First-principles data

silicon(110) [Fd-3m]/zinc sulfide (110) [F-43m] interface by HSE (remark: this method missed its lab check) -> conduction-band edge of Si above that of ZnS -0.56 eV